| Formula | Symmetry | Method | Result |
|---|---|---|---|
| TiIrBr₆ | C2/c | vdW-DF-cx | cell volume (32 atoms) 841.1 Å³ |
| Sn₅GeSi₂ | Cm | GFN1-xTB (tight binding) | cell volume (16 atoms) 465.8 Å³ |
| MgPtPdSi | Pmmm | mBEEF | cell volume (4 atoms) 56.32 Å³ |
| ZrCoBi | F-43m | SevenNet-0 (machine-learned potential) | cell volume (Z = 4) 245.1 Å³ |
| MgYCu₂ | Fm3̄m | revTPSS | cell volume 285.3 Å³; number of atoms in the cell 16 |
| RbTaN2Br6 | I-4m2 | r²SCAN+rVV10 | cell volume 585.0 Å³; number of atoms in the cell 20 |
| Zn₄SeTe₃ | P4̄m2 | GGA-PBEsol | cell volume 211.9 Å³; number of atoms in the cell 8 |
| YRh₂P₂ | P4/nmm | rMS-RPBEl | cell volume (10 atoms) 158.6 Å³; volume per atom 15.86 Å³ |
| GdNi2P2 | I4/mmm | MACE-MPA-0 (machine-learned potential) | cell volume 143.7 Å³; number of formula units Z 2 |
| SrPuO2Br | P21/m | r²SCAN+U | cell volume (10 atoms) 230.6 Å³ |
| Mn5S8 | C2/m | r²SCAN+rVV10 | cell volume (26 atoms) 471.6 Å³ |
| PrOsC₂ | Amm2 | r²SCAN | cell volume (8 atoms) 120.6 Å³ |
| La₂YThN₄ | Imma | r²SCAN | cell volume 552.0 Å³; number of formula units Z 4; volume per atom 17.25 Å³ |
| Li₃AgH₄Se₄ | P2 | GGA-PBEsol | cell volume (Z = 1) 213.6 Å³; volume per atom 17.80 Å³ |
| Zr₅Nb₃Cd₂Al₄ | Pmm2 | r²SCAN | cell volume (14 atoms) 267.4 Å³; volume per atom 19.10 Å³ |
| SrAg5 | P6/mmm | PET-OMat-S (machine-learned potential) | cell volume (Z = 1) 134.2 Å³ |
| C₁₈H₁₀Cl₂O₂S₂ | P1̄ | HSE06+D3 | cell volume 391.3 Å³; number of atoms in the cell 34 |
| Mg2GaSbO6 | R3 | r²SCAN | cell volume (hexagonal axes, 30 atoms) 311.1 Å³ |
| MgHg₃S₂SeTe | Cm | r²SCAN+D4+SOC | cell volume 441.4 Å³; number of atoms in the cell 16; volume per atom 27.59 Å³ |
| Ti₃RhCo₅Ir₃ | P2/m | HSE | cell volume (12 atoms) 149.2 Å³ |
| CoNiSi₄ | I4₁/amd | GGA-PBEsol | cell volume (Z = 4) 303.4 Å³; volume per atom 12.64 Å³ |
| Sn₇C | P4̄3m | r²SCAN+rVV10 | cell volume 234.5 Å³; number of formula units Z 1; volume per atom 29.31 Å³ |
| NiCoB2 | P21/m | PET-OMat-S (machine-learned potential) | cell volume (8 atoms) 63.28 Å³; volume per atom 7.910 Å³ |
| WPtCd | P4/nmm | MACE-MPA-0 (machine-learned potential) | cell volume (Z = 2) 102.3 Å³ |